DFT results

| crystal | space group | functional | remark | computed VBM–CBM gap [eV] |
|---|---|---|---|---|
| Mn2NSb | P-6m2, hexagonal | HSEsol | not the ground state | 0.00 |
| B16CrO48Sr7Zr8 | P-1, triclinic | r2SCAN0 | - | 5.26 |